{"formula": "YMn7O12 (yttrium manganese oxide)", "sg": "#204", "xc": "PBEsol, harmonic", "top-to-bottom frequency ratio of the lowest-lying gap in the PBEsol phonon spectrum (1 when there is no gap)": 1, "E_ZPE from PBEsol phonons [meV per atom]": 62.2, "harmonic lattice entropy at 298 K from PBEsol phonons [J/(mol K)]": 390}
{"formula": "CsSnIBr2", "sg": "#127", "case": "element: Cs", "xc": "PBEsol, harmonic", "top-to-bottom frequency ratio of the lowest-lying gap in the PBEsol phonon spectrum (1 when there is no gap)": 1, "E_ZPE from PBEsol phonons [meV per atom]": 11.5, "harmonic lattice entropy at 298 K from PBEsol phonons [J/(mol K)]": 295.5, "PBEsol harmonic phonon heat capacity CV at 298 K [J/(mol K)]": 123.5, "average Cs vibrational frequency (PBEsol) [cm^-1]": 37, "1D u_rms (Cs, 298 K, PBEsol) [Å]": 0.251}
{"formula": "LaPt2Si2 (lanthanum platinum silicide)", "sg": "#129", "xc": "PBEsol, harmonic", "top-to-bottom frequency ratio of the lowest-lying gap in the PBEsol phonon spectrum (1 when there is no gap)": 1.8, "E_ZPE from PBEsol phonons [meV per atom]": 33.5, "harmonic lattice entropy at 298 K from PBEsol phonons [J/(mol K)]": 172.0}
{"formula": "intermetallic CaMgIn6", "sg": "#225", "xc": "PBEsol, harmonic", "top-to-bottom frequency ratio of the lowest-lying gap in the PBEsol phonon spectrum (1 when there is no gap)": 1.11, "E_ZPE from PBEsol phonons [meV per atom]": 17.6, "harmonic lattice entropy at 298 K from PBEsol phonons [J/(mol K)]": 384.0}
{"formula": "intermetallic WNiIr2", "sg": "#63", "case": "element: Ni", "xc": "PBEsol, harmonic", "top-to-bottom frequency ratio of the lowest-lying gap in the PBEsol phonon spectrum (1 when there is no gap)": 1, "E_ZPE from PBEsol phonons [meV per atom]": 29.7, "harmonic lattice entropy at 298 K from PBEsol phonons [J/(mol K)]": 134.0, "average Ni vibrational frequency (PBEsol) [cm^-1]": 207, "mean force constant of Ni (PBEsol) [N/m]": 152, "1D u_rms (Ni, 0 K, PBEsol) [Å]": 0.0382}
{"formula": "Cd3BeS4 (cadmium beryllium sulfide)", "sg": "#186", "xc": "PBEsol, harmonic", "top-to-bottom frequency ratio of the lowest-lying gap in the PBEsol phonon spectrum (1 when there is no gap)": 1.52, "E_ZPE from PBEsol phonons [meV per atom]": 41.5, "harmonic lattice entropy at 298 K from PBEsol phonons [J/(mol K)]": 248.0, "PBEsol harmonic phonon heat capacity CV at 298 K [J/(mol K)]": 176.8}
{"formula": "intermetallic LiPrPb6", "sg": "#225", "case": "element: Li", "xc": "PBEsol, harmonic", "top-to-bottom frequency ratio of the lowest-lying gap in the PBEsol phonon spectrum (1 when there is no gap)": 1, "E_ZPE from PBEsol phonons [meV per atom]": 13.2, "harmonic lattice entropy at 298 K from PBEsol phonons [J/(mol K)]": 437.6, "PBEsol harmonic phonon heat capacity CV at 298 K [J/(mol K)]": 197.6, "average Li vibrational frequency (PBEsol) [cm^-1]": 129, "1D u_rms (Li, 298 K, PBEsol) [Å]": 0.296}
{"formula": "BaMg4GeSb2", "sg": "#123", "case": "element: Ba", "xc": "PBEsol, harmonic", "top-to-bottom frequency ratio of the lowest-lying gap in the PBEsol phonon spectrum (1 when there is no gap)": 1.06, "E_ZPE from PBEsol phonons [meV per atom]": 28.9, "harmonic lattice entropy at 298 K from PBEsol phonons [J/(mol K)]": 295.2, "average Ba vibrational frequency (PBEsol) [cm^-1]": 56, "mean force constant of Ba (PBEsol) [N/m]": 28, "1D u_rms (Ba, 0 K, PBEsol) [Å]": 0.0489}